First-principles data

Crystal	Space group	System	Theory	Remark	Result
In2Ga6Sn	P-3m1	-	r²SCAN	-	states at Fermi level with spin-orbit coupling 0.35 per eV per atom
ScFeO3	R-3c	-	GGA-PBEsol	doubtful	formation energy -2.32 eV per atom
Ba2SrAs4	Fdd2	-	r²SCAN+rVV10	-	hole mass (along a) 1.2 m_e; hole mass (along c) 1.8 m_e; hole mass (along b) 1.9 m_e
BiCu2O3	C2/m	-	r²SCAN+U	-	field gradient Vzz (Bi) -34.3 ×10²¹ V/m²; field gradient's asymmetry (Bi) 0.45; quadrupole coupling size (Bi) 350 MHz; highest NQR line (Bi) 57.4 MHz
ordered Hf0.5Zr0.5Au	P4mm	neutral O interstitial, 32-atom cell	r²SCAN	-	density of states within about 0.4 eV of the Fermi level 0.454 states/eV per atom
Cd2Mg2STe3	Amm2	-	PET-MAD-S 1.6 (machine-learned potential)	-	elastic Debye temperature 185.2 K
CuHgGeF6	C2	-	r²SCAN	-	sizes of spin moments (with spin-orbit coupling, Cu) 0.53 μB; net spin moment (with spin-orbit coupling) 0.59 μB per formula unit
NiPdF6	R-3	-	r²SCAN+U	-	mean Bader basin volume (Ni) 8.5 Å³; mean Bader basin volume (Pd) 10.4 Å³; mean Bader basin volume (F) 12.5 Å³